Computed values

carbon (C) in R-3, rhombohedral by GFN1-xTB (tight binding) -> cell volume (hexagonal axes, 24 atoms) 129.9 Å³
Mo3Ru4Ti in I4/mmm, tetragonal by PET-OMat-S (machine-learned potential) -> cell volume (Z = 2) 238.1 Å³, volume per atom 14.88 Å³